Calculated properties

formula; symmetry; functional; result
CoPt; Pm-3m; EAM (force field); "volume of the unit cell (2 atoms) 24.86 Å³; volume per atom 12.43 Å³"
Mn₄Sc₃N₈; R3̄m, no. 166; r2SCAN; volume of the unit cell (hexagonal axes, 45 atoms) 446.4 Å³